Simulation summary

Sr2AgGa3 (space group P-6m2, No. 187) by MS-PBEl => volume of the conventional unit cell 160.2 Å³, number of atoms in the cell 6
Cd2V2O7 (space group C2/m) by HSE06 => volume of the conventional unit cell 311.7 Å³, number of atoms in the cell 22, volume per atom 14.17 Å³
Cd3CTe (space group Pmmm, No. 47) by RPBE => cell volume V (5 atoms) 122.4 Å³
BaSrScTaO6 (space group F-43m, No. 216) by r2SCAN => volume of the conventional unit cell 544.8 Å³, number of atoms in the cell 40